First-principles data

Calculations on CsKF<sub>2</sub> (P4/mmm) with PBE (remark: doubtful: the cell and its end members may not have kept one structure) yield an energy of mixing ΔE<sub>mix</sub> (reference states: CsF and KF, both in space group Fm-3m) of 48.90 meV/atom.